Computed values

Calculations on V2Ga in Cmcm with r²SCAN yield an E_f of -0.24 eV atom⁻¹.

Calculations on Ca2Rh2SiGeN2 in P4mm (1 + 1 superlattice) with LDA yield an atomic volume of 15.4 Å³ per atom.

Calculations on CdZnSeS in R3m with r2SCAN, static, by perturbation theory yield a maximum static SHG coefficient for parallel polarizations of 39.30 pm/V and a powder average of the second-order non-linear coefficient d at zero frequency of 17.60 pm/V.

Calculations on NaLiPaTe3 in No. 63 with r2SCAN+rVV10 yield a net spin moment of 0.00 μB/atom.